formula & space group & case & theory & remark & result \\
\hline
Co9Ge4B2 & I-42m & - & r2SCAN & - & unscreened plasma frequency 2.78 eV; √⟨v_F²⟩ 2.89 ×10⁵ m/s; figure of merit ρ_0λ 22.3 ×10⁻¹⁶ Ω m²; lowest plasma frequency ω_p 1.97 eV; ω_p,max 3.92 eV; ρ × λ (best axis) 12.5 ×10⁻¹⁶ Ω m² \\
PtTiSi & Pnma & - & r2SCAN + SOC & The undoped crystal's own electrons and holes change the coefficient by 10 μV/K or more up to 10²¹ per cm³ at 300 K, up to 10²¹ at 600 K and up to 10²¹ at 900 K, and the second set's often at heavier doping and lower temperature too. Those values hang on the overlap, and on giving electrons and holes the same relaxation time. HSE06 gives these bands no gap & intrinsic σ/τ along c at 300 K 20 ×10¹⁸ per Ω m s; intrinsic σ/τ along c at 600 K 26 ×10¹⁸ per Ω m s; intrinsic σ/τ along c at 900 K 32 ×10¹⁸ per Ω m s \\
TiMgLa2O6 & R-3 & - & r2SCAN & - & energy above the convex hull 6 meV/atom; atomisation energy per atom 6.69 eV atom⁻¹; density ρ 6.10 g/cm³ \\
Na2SiO3 & Cmc21 & - & r2SCAN & - & √⟨u²⟩ per Cartesian component for Na at 0 K 0.063 Å; √⟨u²⟩ per Cartesian component for Si at 0 K 0.042 Å; √⟨u²⟩ per Cartesian component for O at 0 K 0.059 Å \\
ZnNi2FeN & P4/mmm & - & r2SCAN & - & mean imaginary dielectric constant ε₂ due to interband transitions at wavelengths of 800 to 2500 nm 23 \\
TiYLaO5 & P21/c & - & r2SCAN & - & E_f -3.7 eV atom⁻¹ \\
AuSrO2 & Pmma & - & r2SCAN & - & E_f -1.6 eV atom⁻¹ \\
RhTiSi2 & Pnma & - & r2SCAN & - & unscreened plasma frequency 2.58 eV; √⟨v_F²⟩ 2.77 ×10⁵ m/s; figure of merit ρ_0λ 21.8 ×10⁻¹⁶ Ω m²; lowest plasma frequency ω_p 1.57 eV; ω_p,max 3.68 eV; ρ × λ (best axis) 11.2 ×10⁻¹⁶ Ω m² \\
Ta3FeRu2 & Cmmm & - & r2SCAN & - & E_f -0.3 eV atom⁻¹ \\
C14N2H6SeS & P1 & - & rVV10 & - & mean atomic volume 11 Å³ per atom \\
Ga8SbP7 & F-43m & - & a fit to the RPA's screening (on r2SCAN's bands) & - & screening parameter 1.24 Å⁻¹ \\
Mo2Sc4Ge3C3 & C2/c & - & r2SCAN & - & mean atomic volume 15 Å³ per atom \\
AuNi3Y4 & Pmm2 & - & r2SCAN & - & number of electrons in occupied 4d states per Y atom 2.1; Y 4d-band center vs. E_F (occupied states) -1.93 eV; number of electrons in occupied 3d states per Ni atom 8.9; Ni 3d-band center vs. E_F (occupied states) -1.69 eV; number of electrons in occupied 5d states per Au atom 9.5; Au 5d-band center vs. E_F (occupied states) -5.51 eV \\
AlSc2Si & Amm2 & - & r2SCAN & - & Sc 3d contribution to N(E_F) in states per eV per Sc atom 0.88; Al 3p contribution to N(E_F) in states per eV per Al atom 0.27; Si 3p contribution to N(E_F) in states per eV per Si atom 0.13 \\
ZnPt2In & Pmm2 & - & SevenNet-0 (machine-learned potential) & - & lowest ω_opt(Γ) (< 0 if imaginary) 53.53 1/cm \\
HgTlKCl4 & P21/m & - & r2SCAN+rVV10 & - & average net Bader charge per K atom 0.87 e; average net Bader charge per Tl atom 0.78 e; average net Bader charge per Hg atom 0.82 e; average net Bader charge per Cl atom -0.62 e \\
C40 TaGe2 & - & - & PBEsol + SOC & - & phonon energy ħω below which 50% of the resistivity ρ(77 K) arises 14 meV \\
SnBaLi2Te2Se2 & Fmm2 & - & PET-OMat-S (machine-learned potential) & - & G_VRH 12.08 GPa; VRH-averaged elastic modulus E 31.24 GPa; Poisson's ratio (Voigt–Reuss–Hill average) 0.293; polycrystalline longitudinal elastic wave velocity v_l 3.011 km/s; aggregate shear-wave velocity V_S 1.628 km/s; Debye temperature from elastic wave velocities 172.0 K \\
CoGd6Te2 & P-62m & -3% uniaxial strain along [0001], other dimensions held & MACE-MPA-0 (machine-learned potential) & - & energy relative to the unstrained structure 8.343 meV/atom; uniaxial stress σ (positive in tension) -3.417 GPa \\
SnInScS3 & P21/m & - & r2SCAN+rVV10 & - & bulk modulus B_0 29 GPa \\
PtNi3Fe4 & Pmma & - & r2SCAN & - & E_f -0.1 eV atom⁻¹ \\
GaCrTaO6 & P42nm & - & r2SCAN & - & energy above the convex hull 62 meV/atom; atomisation energy per atom 5.94 eV atom⁻¹; density ρ 7.10 g/cm³; E_form (SOC) -2.457 eV atom⁻¹ \\
Ta2Cr3Ge & P63/mmc & - & r2SCAN & metallic, and in good metals electrons carry most of the heat & B/G ratio 1.80; v_l 6.03 km/s; shear sound velocity 3.41 km/s; mean acoustic wave velocity 3.79 km/s; Debye temperature T_D 470 K; minimum phonon thermal conductivity 1.2 W/(m K) \\
wurtzite-derived Mg2SbN3 & Cmc21 & - & r2SCAN & - & modulus of rigidity (G) 64.7 GPa; E-modulus 165 GPa; Poisson's ratio ν 0.28; density ρ 4.35 g/cm³; bulk modulus (K) 125 GPa; A^U 0.02 \\
Ga7AlAs2Sb6 & Pm & - & PBEsol & - & E_f -0.2 eV atom⁻¹ \\
α-TiNI & Pmmn & - & r2SCAN+rVV10 & - & N quadrupolar coupling constant C_Q (absolute value) 0.361 MHz; position of the highest-frequency peak in the nitrogen NQR spectrum 0.327 MHz; V_zz at the I nucleus -23.7 ×10²¹ V/m²; iodine electric field gradient (EFG) asymmetry parameter 0.03; I quadrupolar coupling constant C_Q (absolute value) 394 MHz; position of the highest-frequency peak in the iodine NQR spectrum 118 MHz \\
CuBSSe & Cc & (010) slab, 7.2 Å film & BEEF-vdW & doubtful: it includes the strain energy of another functional's geometry & surface energy 0.3 J/m^2 \\
Zn2Mg6La & P4/mmm & - & r2SCAN & - & modulus of rigidity (G) 24.5 GPa; E-modulus 62.4 GPa; Poisson's ratio ν 0.27; density ρ 3.38 g/cm³; bulk modulus (K) 45.9 GPa; A^U 3.0 \\
SnNa4O3 & Cc & - & r2SCAN & - & bulk modulus B_0 39 GPa \\
GeVO(PO4) & P-1 & - & r2SCAN+U & - & V quadrupolar coupling constant C_Q (absolute value) 7.46 MHz; position of the highest-frequency peak in the vanadium NQR spectrum 1.59 MHz; V_zz at the P nucleus -1.63 ×10²¹ V/m²; phosphorus electric field gradient (EFG) asymmetry parameter 0.77 \\
K2WO3S & C2/m & - & r2SCAN shifted to the HSE06 gap & - & n_b(589 nm) 1.83; refractive index n for 589 nm light polarised at 22° to the c axis 1.83; n(589 nm) at 42° from the a axis 2.01 \\
AsP & R-3m & - & r2SCAN+rVV10 & - & mean As Bader volume 23.8 Å^3; mean P Bader volume 17.0 Å^3 \\